tetragonal Ru2NbSn (space group I4/mmm)
functional: DFT (r2SCAN)
unscreened Drude ħω_p: 3.42 eV
unscreened plasma energy (minimum over polarisation directions): 2.37 eV
lowest plasmon energy: 15.48 eV
opaque-surface solar absorptance α_sol: 49 %
luminous transmittance T_lum for a 10 nm thin film: 13 %
bandwidth of hyperbolic dispersion: 0.00 eV

orthorhombic CuPt2Te4 (space group Cmmm)
functional: r²SCAN+rVV10
unscreened Drude ħω_p: 2.04 eV
unscreened plasma energy (minimum over polarisation directions): 1.31 eV
lowest plasmon energy: 17.61 eV
opaque-surface solar absorptance α_sol: 47 %
luminous transmittance T_lum for a 10 nm thin film: 26 %
bandwidth of hyperbolic dispersion: 0.00 eV

SrIn4 (space group C2/m)
functional: DFT (r2SCAN)
unscreened Drude ħω_p: 3.89 eV
unscreened plasma energy (minimum over polarisation directions): 2.76 eV
lowest plasmon energy: 11.06 eV
−ε_1/ε_2 at 633 nm: 0.20
opaque-surface solar absorptance α_sol: 33 %
luminous transmittance T_lum for a 10 nm thin film: 16 %

rhombohedral Ba8IrPt3 (space group R-3m)
functional: r²SCAN+rVV10
unscreened Drude ħω_p: 2.54 eV
unscreened plasma energy (minimum over polarisation directions): 2.41 eV
lowest plasmon energy: 6.20 eV
opaque-surface solar absorptance α_sol: 59 %
luminous transmittance T_lum for a 10 nm thin film: 49 %
bandwidth of hyperbolic dispersion: 0.00 eV

LaScSe2 (space group R-3m)
functional: DFT (r2SCAN)
unscreened Drude ħω_p: 4.94 eV
unscreened plasma energy (minimum over polarisation directions): 4.75 eV
lowest plasmon energy: 11.61 eV
−ε_1/ε_2 at 633 nm: 0.75
opaque-surface solar absorptance α_sol: 42 %
luminous transmittance T_lum for a 10 nm thin film: 75 %

Ce6Mg23Si (space group Fm-3m)
functional: DFT (r2SCAN)
unscreened Drude ħω_p: 1.99 eV
lowest plasmon energy: 11.15 eV
−ε_1/ε_2 at 633 nm: 0.41
opaque-surface solar absorptance α_sol: 34 %
luminous transmittance T_lum for a 10 nm thin film: 25 %
⟨ε_2^inter⟩ (800–2500 nm): 55

monoclinic PdGa6Al (space group C2/m)
functional: DFT (r2SCAN)
unscreened Drude ħω_p: 6.13 eV
unscreened plasma energy (minimum over polarisation directions): 5.14 eV
lowest plasmon energy: 14.56 eV
−ε_1/ε_2 at 633 nm: 0.47
opaque-surface solar absorptance α_sol: 27 %
luminous transmittance T_lum for a 10 nm thin film: 11 %

monoclinic Ni8GaGe2 (space group C2/m)
functional: DFT (r2SCAN)
unscreened Drude ħω_p: 4.30 eV
unscreened plasma energy (minimum over polarisation directions): 4.06 eV
lowest plasmon energy: 18.13 eV
−ε_1/ε_2 at 633 nm: 0.44
opaque-surface solar absorptance α_sol: 38 %
luminous transmittance T_lum for a 10 nm thin film: 31 %

La3Rh2Al9 (space group Immm)
functional: DFT (r2SCAN)
unscreened Drude ħω_p: 2.57 eV
unscreened plasma energy (minimum over polarisation directions): 2.31 eV
lowest plasmon energy: 14.07 eV
opaque-surface solar absorptance α_sol: 43 %
luminous transmittance T_lum for a 10 nm thin film: 20 %
bandwidth of hyperbolic dispersion: 0.00 eV

monoclinic Sc6Pt5Sn (space group P2/m)
functional: DFT (r2SCAN)
unscreened Drude ħω_p: 4.24 eV
unscreened plasma energy (minimum over polarisation directions): 3.64 eV
lowest plasmon energy: 12.55 eV
−ε_1/ε_2 at 633 nm: 0.46
opaque-surface solar absorptance α_sol: 41 %
luminous transmittance T_lum for a 10 nm thin film: 48 %

orthorhombic CaY3Ag2 (space group Pmc21)
functional: DFT (r2SCAN)
unscreened Drude ħω_p: 2.01 eV
unscreened plasma energy (minimum over polarisation directions): 1.47 eV
lowest plasmon energy: 11.13 eV
−ε_1/ε_2 at 633 nm: 0.26
opaque-surface solar absorptance α_sol: 45 %
luminous transmittance T_lum for a 10 nm thin film: 35 %

La2AuSb4 (space group P-4m2)
functional: r²SCAN+rVV10
unscreened Drude ħω_p: 4.56 eV
unscreened plasma energy (minimum over polarisation directions): 1.82 eV
lowest plasmon energy: 13.86 eV
opaque-surface solar absorptance α_sol: 45 %
luminous transmittance T_lum for a 10 nm thin film: 37 %
bandwidth of hyperbolic dispersion: 0.13 eV